Calculations on KNiV3O9 [R3] with PBE+U yield a unit cell volume (hexagonal axes) of 769.4 Å³, a number of formula units Z of 3 and a volume per atom of 18.32 Å³.
With DFT-PBEsol, we obtain for Sr4SnTe5 [I4/mmm] a conventional cell volume of 703.2 Å³ and a number of formula units Z of 2.
With DFT-r2SCAN, we obtain for ordered Ga0.5Al0.5N [Pmc2_1] a volume of the conventional unit cell (8 atoms) of 87.12 Å³ and a volume per atom of 10.89 Å³.
Calculations on AuGaGeSe4 [I-4] with DFT-HSE06 yield a unit-cell volume (14 atoms) of 351.7 Å³.
Calculations on Au2In [P6_3/mmc] with SevenNet-l3i5 (machine-learned potential) yield a unit-cell volume of 118.0 Å³, a number of atoms in the cell of 6 and a volume per atom of 19.67 Å³.
With DFT-r2SCAN, we obtain for Cr2WMo2O12 [Pbcn] a volume of the conventional unit cell (68 atoms) of 1091 Å³.
Calculations on Hg5Se2Te3 [R3m] with SevenNet-l3i5 (machine-learned potential) yield a unit cell volume (hexagonal axes) of 1036 Å³ and a number of formula units Z of 3.
Calculations on Au4Ga3Bi3 [P3m1] with DFT-HSE06 yield a unit cell volume of 235.1 Å³, a number of atoms in the cell of 10 and a volume per atom of 23.51 Å³.